According to rVV10, TaTe2H [R3m] (remark: doubtful) has a mh* (harmonic average over directions) of 0.902 m_e. According to DFT-r2SCAN, Zn2CdSe2Te [Cmc21] has a mh* (harmonic average over directions) of 0.291 m_e. At the EV93 level, a sheet of MoTe2 [P-6m2] (4 layers) shows a mh* (harmonic average over directions) of 0.659 m_e. According to MVS, KRb2Ag3O6 [#12] (C2/m order with 67% unlike pairs) has a mh* (harmonic average over directions) of 1.705 m_e. According to DFT-r2SCAN, KN3 [#123] has a mh* (harmonic average over directions) of 2.004 m_e. According to DFT (LDA), C9H3BCl4F2N2 [#2] (remark: doubtful) has a mh* (harmonic average over directions) of 2.705 m_e. At the DFT-PBEsol level, In5ScN6 [P31m] (remark: doubtful) shows a mh* (harmonic average over directions) of 0.358 m_e. At the AM05 level, Sr2TeSe2 [I4/mmm] shows a mh* (harmonic average over directions) of 0.533 m_e. According to DFT-r2SCAN, ScAl3B2N6 [#156] (at 10 GPa) has a mh* (harmonic average over directions) of 0.952 m_e. According to r²SCAN+SOC, FrLiCdTeSe [#20] has a mh* (harmonic average over directions) of 0.524 m_e. At the rSCAN level, Cd2GeO4 [C2/m] shows a mh* (harmonic average over directions) of 1.557 m_e. At the DFT-r2SCAN level, Ba2Sr2AgAuO4F2 [C2/m] (4 + 4 superlattice) shows a mh* (harmonic average over directions) of 9.017 m_e. At the DFT-PBEsol level, Mg4HfZrTi2O12 [#146] shows a mh* (harmonic average over directions) of 3.529 m_e and an energy of mixing ΔE_mix (reference states: Mg2ZrTiO6 and Mg2HfTiO6, both in space group R3) of 0.557 meV/atom. According to r²SCAN+D3(BJ), C16H48Ge4Al2P2 [#2] (remark: doubtful) has a mh* (harmonic average over directions) of 3.344 m_e. At the DFT-r2SCAN level, Ba4MgS5 [R-3m] shows a mh* (harmonic average over directions) of 0.862 m_e. At the HSE06+D3 level, GeH3Cl [Cmc21] (on the lattice of SiH3Cl) (remark: doubtful) shows a mh* (harmonic average over directions) of 1.583 m_e. According to DFT-r2SCAN, Hg2MgSeTe2 [Cm] has a mh* (harmonic average over directions) of 0.132 m_e. At the AM05 level, Cu2BiSbS2Cl4 [#38] (remark: doubtful) shows a mh* (harmonic average over directions) of 1.290 m_e. According to DFT-r2SCAN, PbYAgS2Se [Cmcm] has a mh* (harmonic average over directions) of 2.111 m_e. At the DFT (LDA) level, CaSnSeO6 [#149] shows a mh* (harmonic average over directions) of 3.470 m_e, a Voigt–Reuss–Hill shear modulus of 58.66 GPa, a Hill Young's modulus EH of 151.2 GPa, a C11 of 270.6 GPa and a C12 of 132.0 GPa. At the LDA (VWN) level, Cs2La2SSe3 [#156] shows a mh* (harmonic average over directions) of 0.858 m_e. According to r²SCAN-L, Al2NP [#31] (remark: doubtful) has a mh* (harmonic average over directions) of 0.431 m_e. According to r²SCAN+D3(BJ), thiourea (CH4N2S) [#62] (at 8 GPa) (remark: doubtful) has a mh* (harmonic average over directions) of 0.970 m_e. According to DFT (LDA), C7Cl5N [#7] (remark: doubtful) has a mh* (harmonic average over directions) of 2.973 m_e. According to DFT-r2SCAN, Rb4BiAsSb4 [#42] has a mh* (harmonic average over directions) of 0.362 m_e. According to DFT-PBEsol, Ca4AsPF2 [#25] has a mh* (harmonic average over directions) of 0.314 m_e, a Voigt–Reuss–Hill shear modulus of 32.29 GPa, a Hill Young's modulus EH of 81.43 GPa, a frequency of the highest optical mode at Γ in the computed cell of 331.1 cm⁻¹, an energy of mixing ΔE_mix (reference states: Ca2PF and Ca2AsF, both in space group Pmmn) of 1.752 meV/atom and a Poisson's ratio from the Hill-averaged bulk and shear moduli of 0.261. According to DFT-PBEsol, GaAl4P2As3 [#119] has a mh* (harmonic average over directions) of 0.249 m_e, a Voigt–Reuss–Hill shear modulus of 42.86 GPa, a Hill Young's modulus EH of 108.5 GPa, a C11 of 143.0 GPa and a C12 of 31.07 GPa. According to rev-vdW-DF2, SnSiS2Te2 [#4] (remark: doubtful) has a mh* (harmonic average over directions) of 1.731 m_e. At the DFT-r2SCAN level, Pb3Sn2MgS6 [#12] shows a mh* (harmonic average over directions) of 0.137 m_e, a Voigt–Reuss–Hill shear modulus of 19.92 GPa, a Hill Young's modulus EH of 52.01 GPa, a Poisson's ratio from the Hill-averaged bulk and shear moduli of 0.306 and a vL (polycrystal) of 3.441 km/s. According to OFR2, RbCsCaH4 [#107] has a mh* (harmonic average over directions) of 1.196 m_e. According to r²SCAN+D3(BJ)-ATM, SnPt2S3Se3 [#156] (-0.8% biaxial strain in the (0001) plane) has a mh* (harmonic average over directions) of 2.190 m_e, a strain energy Es of 1.607 meV/atom and an avg. in-plane stress (+ = tension) of -1.498 GPa. According to rVV10, a free-standing 2D crystal of InGa5Se5S [#8] (1 layer) (remark: doubtful) has a mh* (harmonic average over directions) of 3.538 m_e.